Crystal & Symmetry & Functional & Result \\
\hline
monoclinic SrPd$_2$S$_4$ & #11 & r2SCAN & DOS effective mass m$_d$* of the conduction band 0.78 mₑ; CB effective density of states at 300 K 1.7e+19 per cm³; E$_{CB2}$ − E$_{CB1}$ 0.96 eV; effective mass of holes 1.7 mₑ; hole DOS mass m$_{dh}$ 5.0 mₑ; effective density of states in the valence band at 300 K 2.8e+20 per cm³ \\
monoclinic KNaZnS$_2$ & #15 & r2SCAN+rVV10 & DOS effective mass m$_d$* of the conduction band 0.29 mₑ; CB effective density of states at 300 K 4e+18 per cm³; E$_{CB2}$ − E$_{CB1}$ 0.98 eV; effective mass of holes 1.8 mₑ; hole DOS mass m$_{dh}$ 2.1 mₑ; effective density of states in the valence band at 300 K 7.9e+19 per cm³ \\
CdGeO3 perovskite & Pnma & r2SCAN & DOS effective mass m$_d$* of the conduction band 0.23 mₑ; CB effective density of states at 300 K 2.7e+18 per cm³; E$_{CB2}$ − E$_{CB1}$ 2.53 eV; effective mass of holes 1.9 mₑ; hole DOS mass m$_{dh}$ 1.9 mₑ; effective density of states in the valence band at 300 K 6.8e+19 per cm³ \\
K2PaU2Se6 & C2/m & r2SCAN+rVV10 & DOS effective mass m$_d$* of the conduction band 0.91 mₑ; CB effective density of states at 300 K 2.2e+19 per cm³; energy separation to the next conduction band of the same spin 0.11 eV; energy distance to the bottom of the conduction band of opposite spin 0.47 eV; effective mass of holes 5.4 mₑ; hole DOS mass m$_{dh}$ 11 mₑ \\
monoclinic ThU$_4$O$_{10}$ & #5 & r2SCAN+U & DOS effective mass m$_d$* of the conduction band 13 mₑ; CB effective density of states at 300 K 1.2e+21 per cm³; energy separation to the next conduction band of the same spin 0.00 eV; energy distance to the bottom of the conduction band of opposite spin 0.61 eV; effective mass of holes 6.6 mₑ; hole DOS mass m$_{dh}$ 3.9 mₑ \\
ludwigite-type Ni$_5$SnO$_4$(BO$_3$)$_2$ & #62 & r2SCAN+U & DOS effective mass m$_d$* of the conduction band 0.48 mₑ; CB effective density of states at 300 K 8.2e+18 per cm³; energy separation to the next conduction band of the same spin 0.21 eV; effective mass of holes 3.9 mₑ; hole DOS mass m$_{dh}$ 3.9 mₑ; effective density of states in the valence band at 300 K 2e+20 per cm³ \\
C9H14EuN3O10S3 & P-1 & r2SCAN+rVV10 & DOS effective mass m$_d$* of the conduction band 11 mₑ; CB effective density of states at 300 K 9.6e+20 per cm³; energy separation to the next conduction band of the same spin 0.04 eV; energy distance to the bottom of the conduction band of opposite spin 3.35 eV; effective mass of holes 9.7 mₑ; hole DOS mass m$_{dh}$ 7.4 mₑ \\
Na3Mn2US6 & C2/m & r2SCAN & DOS effective mass m$_d$* of the conduction band 8.8 mₑ; CB effective density of states at 300 K 6.6e+20 per cm³; energy separation to the next conduction band of the same spin 0.01 eV; energy distance to the bottom of the conduction band of opposite spin 0.34 eV; effective mass of holes 3.8 mₑ; hole DOS mass m$_{dh}$ 5.3 mₑ \\